We ran r2SCAN+rVV10 with HSE06 band edges on I41md NbP(101) on P63/mmc Sc2O2S(0001) (remark: this method failed a lab check: a barrier's change between two metals on one substrate) and found that its electron barrier height is 1.39 eV and its hole barrier height is 1.85 eV.

We ran r2SCAN+rVV10 with HSE06 band edges on the orthorhombic perovskite-type SrHfO3 (001)–Sn (100) interface and found that its electron barrier height is 1.86 eV.

When bcc Mo (111) deposited on hexagonal MgTe (10-10) is calculated with r2SCAN+rVV10 with HSE06 band edges (remark: this method failed a lab check: a barrier's change between two metals on one substrate), the electron barrier height is 1.60 eV and the hole barrier height is 1.51 eV.

When amorphous Ga2O3 on 3C-SiC is calculated with r2SCAN with hybrid band edges (remark: a learned potential made the glass; this method failed its lab check), the conduction band offset (insulator relative to the semiconductor) is -0.382 eV and the valence band offset (hole barrier) is 2.847 eV. Experimentally, the interface of SiC with Ga2O3 (amorphous) has a conduction band offset of 0.89 eV (SiC's edge is the higher, amorphous Ga2O3 with 6H-SiC, by PVD, XPS Kraut method) and a valence band offset of 2.8 eV (SiC's edge is the higher, amorphous Ga2O3 with 6H-SiC, by PVD, XPS Kraut method).